Computed values

Within r²SCAN, Nb3MnP4 [P-3m1, No. 164] is found to have a largest atomic moment of 3.30 μB, a magnetisation of 0.00 T, a size of the spin polarisation at Fermi level of 0.0 % and a lead of parallel spins over the best other order of -5 meV per magnetic atom. Within r²SCANh, chalcopyrite GaAlAs2 [I-42d, No. 122] is found to have a magnetic moment of 0.00 μB/atom. Within r²SCAN, L12 CuAu3 is found to have a bulk modulus of 154 GPa. Sn2GeSi [P-4m2, No. 115] (+3% uniaxial deformation along [001], cell otherwise fixed) was studied in B3LYP, where its theoretical band gap equals 0.70 eV. Within r²SCAN+rVV10, Cu3NbS4 [I222] is found to have a formation energy of -0.62 eV/atom. Within r²SCAN, ScNbNi2P16 [P312] is found to have a mean ε2 of the transitions between bands from 800 to 2500 nm of 44.1, a mean absorption of a small sphere in water from 700 to 1350 nm of 5.1 μm² per μm³ and a mean absorption of a small sphere in water from 400 to 700 nm of 12.3 μm² per μm³. MnPtTe3 [P-3m1] was studied in r²SCAN+rVV10, where its density equals 7.85 g/cm³, its energy above competing phases equals 57 meV/atom, its cohesive energy equals 3.84 eV/atom and its states at Fermi level equals 0.22 per eV per atom. HfSe2S [P21/m, No. 11] was studied in HSE06+D3, where its theoretical least direct gap equals 1.08 eV, its theoretical band gap with spin-orbit coupling equals 0.86 eV, its density equals 7.25 g/cm³ and its energy above competing phases equals -25 meV/atom. K3NiO3 [P21/m, No. 11] was studied in r²SCAN, where its volume equals 19.8 Å³/atom. gold (Au) [Fm-3m, No. 225] was studied in AM05, where its density of states within about 0.2 eV of the Fermi level equals 0.276 states/eV per atom, its mean Fermi velocity equals 13.81 10⁵ m/s, its elastic constant C11 equals 178.2 GPa and its elastic constant C12 equals 157.0 GPa. When it is measured, the C11 is 186 GPa (fcc, single crystal, 298 K) and the C12 is 166 GPa (single crystal). α-magnesium hydride [P42/mnm, No. 136] was studied in GGA-PBEsol, where its shear modulus (Hill average) equals 32.79 GPa, its Young's modulus (Hill average) equals 81.32 GPa, its elastic constant C11 equals 69.04 GPa, its elastic constant C12 equals 41.65 GPa, its elastic constant C13 equals 31.59 GPa and its elastic constant C33 equals 133.6 GPa. Within GGA-PBEsol, cubic mercuric fluoride (external pressure of 3 GPa) (remark: without LO-TO splitting) is found to have a highest zone-center phonon of 253 cm-1. Within HSE, LiBaAs [P-6m2, No. 187] is found to have a theoretical smallest direct gap of 1.225 eV. Within r²SCAN+rVV10, YSiI [P-3m1, No. 164] is found to have a density of 4.92 g/cm³, a cohesive energy of 4.71 eV/atom and a states at Fermi level of 0.26 per eV per atom. Within vdW-DF, Li4IBr3 [Pm-3m] (remark: doubtful) is found to have a hole mass (harmonic mean over directions) of 1.003 m_e. Within linear response in PBEsol, with spin-orbit coupling, CsCl-type MgTl is found to have an electron-phonon coupling λ, with spin-orbit coupling of 0.77.